According to HSE, Gd7 O20 Ti5 (space group #6) has a calculated band gap of 2.4 eV.
At the r²SCAN level, Al1 Au4 Zn2 (space group #139) (+0.8% biaxial strain in the (001) plane) shows a lattice parameter a of 6.056 Å, a lattice parameter c of 6.530 Å, a density ρ of 13.11 g cm⁻³, an average nearest-neighbor distance of 2.692 Å, a d_min(Zn–first shell) of 2.692 Å and a distance from Zn to its farthest first-shell neighbor of 2.692 Å.
At the r²SCAN+rVV10 level, Cs8 Ir3 O8 (space group #12) shows a total spin moment (SOC included) of 1.04 μB per formula unit.
At the r²SCAN+rVV10 level, Au (111) on an Y2C (0001) substrate shows a work per unit area to separate the interface into two free surfaces of 3.61 J/m², a minimum distance across the interface d_min of 2.91 Å and a contact potential difference (CPD) of 1.16 eV.
At the r²SCAN level, Ge1 Mn1 Pt5 (space group #123) shows a free-carrier plasma energy without interband screening of 5.33 eV, a lowest bare plasma energy over all polarisations of 4.96 eV, an energy of the lowest plasmon mode of 23.08 eV, a plasmonic figure of merit −ε′/ε″ at 633 nm of 0.04, a total solar absorptance of an opaque surface of 38 % and a daylight transmittance of a 10 nm film of 16 %.
At the r²SCAN+rVV10 level, Ba11Bi10 (space group I4/mmm) shows a total spin moment (SOC included) of 0.00 μB per formula unit.
At the GGA-PBEsol level, ScCuNiSn (space group F-43m) shows a volume of 15 A^3/atom.
According to r²SCAN with HSE06 band edges, Nb3 Sb2 Te5 (space group #217) has a p-type pinning level above the valence band edge of 0.40 eV and an n-type pinning energy below the conduction band minimum of 0.57 eV.
At the r²SCAN level, Ga8 Pd1 Sc2 (space group #123) shows an E_form of -0.5 eV atom⁻¹.
According to HSE, the (110) face of C2 N7 Pt1 Sr6 (space group #18) (terminated by 2 Sr over N, C, Sr, N, 2 N, N, Sr, C, N, 2 Sr, Sr, N, Sr, N and N, from the bulk band edges) has a CBM depth below vacuum of 2.1 eV.
According to PET-OMat-S (machine-learned potential), Mo1 Ru2 Ti1 (space group #63) has a lowest optical-branch frequency at the BZ center (negative for an imaginary mode) of 108.2 cm^-1.
According to PET-OMat-S (machine-learned potential), anti-ThCr2Si2-type Er2BiO2 (space group I4/mmm) has a volume of 20 A^3/atom.
At the r²SCAN level, a neutral O vacancy in CuMg2IrO6 (space group P1) (O-rich) shows an E_form of 2.7 eV.
At the r²SCAN+rVV10 level, F5 N2 Nb1 (space group #44) shows a niobium 4d occupation number per atom of 2.2, a barycentre of the filled part of the Nb 4d band referenced to the valence band edge Ev of -3.02 eV, a nitrogen 2p occupation number per atom of 3.0, a barycentre of the filled part of the N 2p band referenced to the valence band edge Ev of -1.75 eV, a fluorine 2p occupation number per atom of 5.4 and a barycentre of the filled part of the F 2p band referenced to the valence band edge Ev of -1.59 eV.
According to r²SCAN, Al1 Mg1 Y2 (space group #123) has a shortest Y–Al bond length of 3.20 Å and a shortest Y–Mg bond length of 3.20 Å.
At the r²SCAN level, Al1 F6 Ir1 (space group #148) shows a calculated minimum vertical band gap of 2.781 eV.
According to r²SCAN+rVV10 shifted to the HSE06 gap, As2 S2 Se1 (space group #166) has a calculated optical absorption onset relative to Eg of 0.15 eV, an absorption threshold for vertical transitions at α = 10 μm⁻¹ of 1.57 eV, an absorption coefficient at 589 nm from direct transitions of 44 per μm and a limiting efficiency of a 0.5-micrometre-thick solar cell based on the direct absorption spectrum of 28.8 %.
At the r²SCAN with HSE06 band edges level, the point defect V_Sr in P3 Sr1 (space group #12) (site 4i at 0.04 0 0.24, in the growth that favours it most) (remark: further charges may be stable) shows a defect formation energy of the -2 charge state for EF at the valence band edge of 1.91 eV.
At the GGA-PBEsol level, Cd3 Hg2 S2 Te3 (space group #44) shows a lowest optical-branch frequency at the BZ center (negative for an imaginary mode) of 13.34 cm^-1.
According to r²SCAN+rVV10 with HSE06 band edges, Sr2Ta2O7 (010) on NaTlO2 (10-14) has an Ev(Sr2Ta2O7) - Ev(NaTlO2) of -0.97 eV and an Ec(Sr2Ta2O7) - Ec(NaTlO2) of 1.56 eV.
According to r²SCAN + SOC, Cu1 K2 Nb1 Se4 (space group #70) has a Seebeck coefficient S of the undoped material at 900 K of 30 μV K⁻¹.
At the r²SCAN level, B8 Co1 Cr1 (space group #18) shows an E_form of -0.1 eV atom⁻¹.
According to r²SCAN, PbLu2F8 (space group C2/m) has a lutetium 4f occupation number per atom of 14, a barycentre of the filled part of the Lu 4f band referenced to the valence band edge Ev of -0.52 eV, a fluorine 2p occupation number per atom of 5.6 and a barycentre of the filled part of the F 2p band referenced to the valence band edge Ev of -2.19 eV.
According to r²SCAN, La1 Y8 (space group #42) has a Js of 0.077 T and a spin polarization at EF of 43 %.